Q: What does PBE+D3(BJ) give for SnVS₃Se in P3m1 (remark: another spin order may be lower)?
A: The magnetic moment is 1.07 μB per formula unit.